We ran r2SCAN on Co4Ga2MgTa (P4/mmm, #123) (uniaxial [110] strain of +0.75%) and found that its volume is 12.5 Å³ per atom.

When NiTeO2 (P1) is calculated with r²SCAN+U, the largest local spin moment inside an integration sphere is 1.60 Bohr magnetons.

We ran r²SCAN+U on inverse trirutile Cr2O6W (P4_2/mnm, #136) and found that its mean Bader atomic volume of chromium is 7.7 Å^3, its mean Bader atomic volume of tungsten is 8.5 Å^3 and its mean Bader atomic volume of oxygen is 11.6 Å^3.

We ran r²SCAN+rVV10 on Ta2N(0001) [P-31m] grown on Ir(111) [Fm-3m] and found that its W_sep is 6.90 J m⁻², its smallest cross-interface atomic separation is 2.48 Å and its Φ(Ta2N) − Φ(Ir) is -0.751 eV.

When the (100) surface of VOs (Pm-3m) (ending in half a plane of V over Os) is calculated with r2SCAN, the E_vac − EF is 3.86 eV.

We ran HSE06 on magnesium metastannate (MgSnO3) (P2_1/m, #11) (remark: without LO-TO splitting) and found that its top zone-centre optical mode is 732 1/cm.

We ran r²SCAN with spin–orbit coupling on iron tetraphosphide (FeP4) (C222_1, #20) (remark: The undoped crystal's own electrons and holes change the coefficient by 10 μV/K or more up to 10¹⁸ per cm³ at 900 K, and the second set's often at heavier doping and lower temperature too. Those values hang on the gap, and on giving electrons and holes the same relaxation time. r2SCAN usually makes a gap too narrow. HSE06 gives these bands a gap of 1.81 eV) and found that its intrinsic a-axis conductivity per unit relaxation time (σa/τ) at T = 600 K is 0.00028 ×10¹⁸ per Ω m s, its intrinsic a-axis conductivity per unit relaxation time (σa/τ) at T = 900 K is 0.018 ×10¹⁸ per Ω m s, its b-axis electrical conductivity per relaxation time σ/τ of the undoped material at 600 K is 0.00017 ×10¹⁸ per Ω m s, its b-axis electrical conductivity per relaxation time σ/τ of the undoped material at 900 K is 0.012 ×10¹⁸ per Ω m s, its σc/τ (undoped, 600 K) is 0.00034 ×10¹⁸ per Ω m s and its σc/τ (undoped, 900 K) is 0.024 ×10¹⁸ per Ω m s.

When CaI4Sr (P2/m, #10) is calculated with r²SCAN+rVV10, the volume is 42.7 Å³ per atom.

When CaF14H2Sb2 (P2_1/c, #14) is calculated with r2SCAN, the electron effective mass along a direction 10° from [001] is 0.91 m_e, the effective mass of electrons along the crystallographic b axis is 0.99 m_e and the electron mass in a direction 10° away from the perpendicular to the b–c plane is 1.0 m_e.

When K at the Ba position (K_Ba) (8-fold site) in Ba3Mn2S6 (Fmmm, #69) (1/9 substitution) is calculated with HSE12s, the cell spin magnetic moment is 23.83 Bohr magnetons and the maximum site-projected spin moment is 4.083 Bohr magnetons.

We ran r2SCAN on hexagonal Fe3Sn and found that its ρλ figure of merit along the worst transport axis is 13.3 ×10⁻¹⁶ Ω m² and its spin polarisation of the current is 73 %.

When the (10-11) Cu2Ni15Y2 surface (R-3m, #166) is calculated with r2SCAN, the E_vac − EF is 4.07 eV.